Calculated properties

Compound & Space group & expt. & Functional & Result \\
\hline
Y3Ga2Al7 & Cmmm & - & r²SCAN & energy above the ground-state hull 69 meV atom⁻¹; cohesive energy (E_coh) 4.03 eV atom⁻¹; electronic density of states at the Fermi level N(EF) 0.30 per eV per atom; bare Sommerfeld coefficient 8.4 mJ/(mol K²); crystallographic density Dx 4.16 g/cm3 \\
Au2CuAl & P4/mmm & - & r²SCAN & energy above the ground-state hull 23 meV atom⁻¹; cohesive energy (E_coh) 3.82 eV atom⁻¹; electronic density of states at the Fermi level N(EF) 0.25 per eV per atom; bare Sommerfeld coefficient 2.40 mJ/(mol K²); crystallographic density Dx 13.24 g/cm3; spin-orbit-corrected formation energy per atom -0.256 eV atom⁻¹ \\
Rh2InGa2 & P4/mbm & - & r²SCAN & energy above the ground-state hull 89 meV atom⁻¹; cohesive energy (E_coh) 4.32 eV atom⁻¹; electronic density of states at the Fermi level N(EF) 0.26 per eV per atom; bare Sommerfeld coefficient 3.00 mJ/(mol K²); crystallographic density Dx 9.76 g/cm3 \\
La3Co2Ni4 & C2/m & - & r²SCAN & energy above the ground-state hull 80 meV atom⁻¹; cohesive energy (E_coh) 4.56 eV atom⁻¹; electronic density of states at the Fermi level N(EF) 0.49 per eV per atom; bare Sommerfeld coefficient 10.44 mJ/(mol K²); crystallographic density Dx 7.30 g/cm3 \\
Na4Y3MnS8 & R-3m & - & r²SCAN & energy above the ground-state hull 48 meV atom⁻¹; cohesive energy (E_coh) 4.57 eV atom⁻¹; electronic density of states at the Fermi level N(EF) 0.16 per eV per atom; bare Sommerfeld coefficient 6.1 mJ/(mol K²); crystallographic density Dx 3.20 g/cm3 \\
Fe4Al13 & C2/m & FeAl3.25 (alloy, C2/m): density = 3.844 g/cm³ (X-ray) & r²SCAN & energy above the ground-state hull 27 meV atom⁻¹; cohesive energy (E_coh) 4.04 eV atom⁻¹; electronic density of states at the Fermi level N(EF) 0.27 per eV per atom; bare Sommerfeld coefficient 11.1 mJ/(mol K²); crystallographic density Dx 3.99 g/cm3 \\
Y2Zn2Al & Cmmm & - & r²SCAN & energy above the ground-state hull 35 meV atom⁻¹; cohesive energy (E_coh) 3.39 eV atom⁻¹; electronic density of states at the Fermi level N(EF) 0.73 per eV per atom; bare Sommerfeld coefficient 8.60 mJ/(mol K²); crystallographic density Dx 5.22 g/cm3 \\
Hf5MnRu4 & P4/mmm & - & r²SCAN & energy above the ground-state hull 28 meV atom⁻¹; cohesive energy (E_coh) 6.71 eV atom⁻¹; electronic density of states at the Fermi level N(EF) 0.31 per eV per atom; bare Sommerfeld coefficient 7.3 mJ/(mol K²); crystallographic density Dx 13.53 g/cm3; spin-orbit-corrected formation energy per atom -0.702 eV atom⁻¹ \\